r2SCAN+rVV10 gives CoSbSe3 (space group Pnma) a unit cell volume (Z = 4) of 426.2 Å³. DFT (r2SCAN) gives lithium tin germanide (Li17Sn2Ge) (space group R-3m) a unit cell volume (hexagonal axes) of 1076 Å³ and a number of atoms in the cell of 60. DFT (r2SCAN) gives potassium tin fluoride (KSnF3) (space group Imm2) a conventional cell volume (10 atoms) of 188.6 Å³. DFT (r2SCAN) predicts that lanthanum palladium silicide (La2Pd3Si5) (space group Ibam) has a volume of the unit cell of 724.0 Å³ and a number of atoms in the cell of 40. DFT (PBEsol) predicts that AgI (space group Fm-3m) has a cell volume (8 atoms) of 214.4 Å³. DFT (r2SCAN) gives CaBeGe (space group F-43m) a cell volume V of 252.6 Å³ and a number of atoms in the cell of 12. DFT (PBEsol) predicts that sodium aluminum phosphide (Na3AlP2) (space group Ibam) has a unit cell volume (Z = 4) of 532.9 Å³. DFT (r2SCAN) gives lithium manganese fluoride (LiMnF3) (space group Fddd) a volume of the conventional unit cell of 973.6 Å³ and a number of atoms in the cell of 80. DFT (r2SCAN) gives double perovskite Ca2TiSiO6 a unit-cell volume of 407.2 Å³ and a number of formula units Z of 4. hybrid DFT (HSE06) predicts that potassium arsenide (K7As3) (space group P63/mmc) has a unit cell volume (20 atoms) of 708.0 Å³. DFT (r2SCAN) predicts that sodium iron oxide (Na3Fe2O6) (space group C2/m) has a unit-cell volume (22 atoms) of 240.0 Å³. rVV10 predicts that Hf2SnS5Se (space group P3m1) has a unit cell volume of 211.6 Å³, a number of atoms in the cell of 9 and a volume per atom of 23.51 Å³.